First-principles data

[r²SCAN + spin-orbit coupling] CaMgS2 (R-3m), holes: highest power factor over relaxation time (with a coefficient of at least 100 microvolt per K, 300 K) = 6.4 ×10¹⁰ W/(m K² s)
[r²SCAN + spin-orbit coupling] TiS3 (Cmcm, #63), p-type transport (remark: The undoped crystal's own electrons and holes change the coefficient by 10 μV/K or more up to 10¹⁹ per cm³ at 600 K and up to 10¹⁹ at 900 K, and the second set's often at heavier doping and lower temperature too. Those values hang on the gap, and on giving electrons and holes the same relaxation time. r2SCAN usually makes a gap too narrow. HSE06 gives these bands a gap of 1.00 eV): highest power factor over relaxation time (with a coefficient of at least 100 microvolt per K, 300 K) = 4.8 ×10¹⁰ W/(m K² s), highest power factor over relaxation time (with a coefficient of at least 100 microvolt per K, 600 K) = 16 ×10¹⁰ W/(m K² s)
[HSE06 + spin-orbit coupling] TlPt2Se3 (P-3m1, #164), p-type transport: highest power factor over relaxation time (300 K) = 18 ×10¹⁰ W/(m K² s), highest power factor over relaxation time (600 K) = 44 ×10¹⁰ W/(m K² s), highest power factor over relaxation time (900 K) = 62 ×10¹⁰ W/(m K² s)
[r²SCAN + spin-orbit coupling] CuC2N3 (Cmcm, #63), p-type transport: highest power factor over relaxation time (300 K) = 43 ×10¹⁰ W/(m K² s), highest power factor over relaxation time (600 K) = 69 ×10¹⁰ W/(m K² s), highest power factor over relaxation time (900 K) = 76 ×10¹⁰ W/(m K² s)
[HSE06 + spin-orbit coupling] ZnB4O7 (Cmcm), electrons: highest power factor over relaxation time (300 K) = 3.4 ×10¹⁰ W/(m K² s), highest power factor over relaxation time (600 K) = 9.4 ×10¹⁰ W/(m K² s), highest power factor over relaxation time (900 K) = 18 ×10¹⁰ W/(m K² s)
[r²SCAN + spin-orbit coupling] Zr2Be17 (R-3m, #166), mobile electrons (remark: The undoped crystal's own electrons and holes change the coefficient by 10 μV/K or more up to 10²¹ per cm³ at 300 K, up to 10²¹ at 600 K and up to 10²¹ at 900 K, and the second set's often at heavier doping and lower temperature too. Those values, of which some even have their sign reversed, hang on the overlap, and on giving electrons and holes the same relaxation time): highest power factor over relaxation time (300 K) = 0.039 ×10¹⁰ W/(m K² s)
[r²SCAN + spin-orbit coupling] Ag2BeSnSe4 (I-4, #82), p-type transport (remark: The undoped crystal's own electrons and holes change the coefficient by 10 μV/K or more up to 10¹⁸ per cm³ at 900 K, and the second set's often at heavier doping and lower temperature too. Those values hang on the gap, and on giving electrons and holes the same relaxation time. r2SCAN usually makes a gap too narrow. HSE06 gives these bands a gap of 1.39 eV): highest power factor over relaxation time (300 K) = 19 ×10¹⁰ W/(m K² s), highest power factor over relaxation time (600 K) = 41 ×10¹⁰ W/(m K² s), highest power factor over relaxation time (900 K) = 53 ×10¹⁰ W/(m K² s)
[r²SCAN + spin-orbit coupling] KTlO2 (R-3m, #166), mobile electrons: highest power factor over relaxation time (300 K) = 2.3 ×10¹⁰ W/(m K² s), highest power factor over relaxation time (600 K) = 6.4 ×10¹⁰ W/(m K² s), highest power factor over relaxation time (900 K) = 11 ×10¹⁰ W/(m K² s)